DFT results

Pt3Al in Pm-3m, -0.8% biaxial strain in the (110) plane by SevenNet-0 (machine-learned potential) => atomic volume 15.0 A^3/atom
C15 Ni2La by DFT (r2SCAN) => (1/ρ)(dρ/dT) at 300 K 0.35 % per K, 77 K resistivity 6.8 μΩ-cm, 8 nm wire resistivity at 300 K along the best of three axes 43 μΩ-cm, electronic mean free path λ at T = 300 K weighted by contribution to the current 5.0 nm, τ_Drude (300 K) 11 fs, electronic part of the thermal conductivity at 300 K derived from the electrical resistivity via the W–F law 22 W/mK
tetragonal Pd2CaSiAs in I4mm by DFT (r2SCAN) => CIE 1976 lightness 73, color coordinate a* 7, b* coordinate in CIELAB colour space 6, C* 9
rhombohedral AuPdSr6 in R-3 by DFT (r2SCAN) => magnetization M 0.04 μB per atom